DFT results

Formula  Space group  Case  Method  Average screening contribution to the Se 3d5/2 shift [eV]
Al2Br2ScSe3  P-3m1, #164  element: Se  r2SCAN  1.04